Computed values

We ran PBE0 on PdF₂ (I4₁/amd) and found that its unit-cell volume is 185.8 Å³ and its number of atoms in the cell is 12. When GaAuTe₂ (P1) is calculated with r2SCAN+D3(BJ), the unit cell volume (8 atoms) is 235.5 Å³ and the volume per atom is 29.44 Å³. We ran PBE+D3(BJ) on ZnSnO₂ (P4mm) and found that its unit cell volume (4 atoms) is 67.22 Å³ and its volume per atom is 16.81 Å³. When PtGeBr₆ (R3̄) is calculated with r2SCAN+rVV10, the cell volume (hexagonal axes) is 730.8 Å³ and the number of formula units Z is 3. We ran DFT (r2SCAN) on KBiS2 (P-3m1) and found that its unit cell volume (4 atoms) is 110.3 Å³. We ran r2SCAN+rVV10 on Na2Zn2Se3 (C2/c) and found that its unit cell volume is 1278 Å³ and its number of atoms in the cell is 56. When Y3CuO6 (P-1) is calculated with r2SCANh, the unit-cell volume (Z = 1) is 127.8 Å³. We ran DFT (PBEsol) on Ni₃PdFe₂Mn₂ (P4mm) and found that its volume of the conventional unit cell (Z = 1) is 95.12 Å³. When Mo₂VTi₂ (R3̄m) is calculated with DFT (r2SCAN), the unit-cell volume (hexagonal axes) is 231.4 Å³ and the number of formula units Z is 3. When MnNbZn4 (F-43m) is calculated with DFT (r2SCAN), the unit cell volume (Z = 4) is 352.0 Å³. We ran DFT-LDA on RhHf (P4/mmm) and found that its unit cell volume (Z = 1) is 33.02 Å³. When Rb2CaMgSb2 (Ima2) is calculated with DFT (PBEsol), the unit cell volume is 1750 Å³, the number of atoms in the cell is 48 and the volume per atom is 36.46 Å³. When InYO₃ (P6₃cm) is calculated with DFT (r2SCAN), the cell volume V is 420.3 Å³, the number of formula units Z is 6 and the volume per atom is 14.01 Å³. We ran hybrid DFT (HSE06) on HfBaLi₂O₄ (I4̄2m) and found that its volume of the conventional unit cell is 224.8 Å³ and its number of atoms in the cell is 16. When Ta3TiW4 (P4/mmm) is calculated with LAK, the volume of the unit cell (Z = 1) is 137.3 Å³. We ran r2SCAN+U on V₂NiO₄ (Imma) and found that its volume of the unit cell is 295.7 Å³ and its number of atoms in the cell is 28. When Ag2Cr2O7 (P-1) is calculated with DFT (r2SCAN), the conventional cell volume (Z = 2) is 301.8 Å³. We ran DFT (PBEsol) on NbW (Cmmm) and found that its unit-cell volume is 65.69 Å³ and its number of atoms in the cell is 4. When PbCaSe₂ (P4/mmm) is calculated with DFT (PBEsol), the unit cell volume (4 atoms) is 108.4 Å³ and the volume per atom is 27.09 Å³. We ran DFT (r2SCAN) on AlCuPd₂ (P4/mmm) and found that its volume of the conventional unit cell is 54.31 Å³ and its number of atoms in the cell is 4. We ran DFT (r2SCAN) on Cr₃K₂S₆ (C2/m) and found that its unit cell volume (Z = 2) is 473.4 Å³. When GeSn2S6 (R-3) is calculated with r2SCAN+D3(BJ), the conventional cell volume (hexagonal axes) is 591.2 Å³ and the number of formula units Z is 3. When FePt (Pm-3m) is calculated with WC (remark: not the ground state), the conventional cell volume (2 atoms) is 27.64 Å³ and the volume per atom is 13.82 Å³. When Mg6B11N2 (R-3m) is calculated with DFT (r2SCAN), the unit cell volume (hexagonal axes) is 564.9 Å³ and the number of atoms in the cell is 57.